DFT results

Compound & Symmetry & Method & Elastic tensor component C44 [GPa] & νH & vL (polycrystal) [km s⁻¹] & Isotropic aggregate VS [km s⁻¹] & θD^el [K] \\
\hline
Ag₃Ba₂LiSn₄ & P-4m2 & PET-OMat-S (machine-learned potential) & 18.80 & 0.326 & 3.186 & 1.620 & 178.8 \\
Cu₃NiSc₄ & P4/mmm & PET-OMat-S (machine-learned potential) & 47.50 & 0.327 & 5.122 & 2.598 & 338.4 \\
lithium tetrachlorogallate (LiGaCl₄) & I-4 & PET-MAD-S 1.6 (machine-learned potential) & 8.07 & 0.233 & 2.399 & 1.415 & 155.9 \\
AlO₃Sb & R3m & DFT (r2SCAN) & 37.65 & 0.296 & 5.778 & 3.109 & 460.0 \\
LaRbSe₂ & P-3m1 & PET-OMAD-S (machine-learned potential) & 14.82 & 0.321 & 3.150 & 1.617 & 167.2 \\
Ag₂CdS₄Ti & I-4 & MACE-MPA-0 (machine-learned potential) & 19.90 & 0.369 & 3.857 & 1.755 & 203.5 \\
Ga₅Rh₄Ru & P4/mmm & SevenNet-0 (machine-learned potential) & 45.99 & 0.405 & 4.841 & 1.938 & 270.7 \\
Al₅NbRh₄ & P4/mmm & PET-OMAD-S (machine-learned potential) & 113.9 & 0.277 & 6.254 & 3.471 & 480.4 \\
InLiSeTe & R3m & PET-OMat-S (machine-learned potential) & 5.55 & 0.297 & 2.688 & 1.445 & 153.1 \\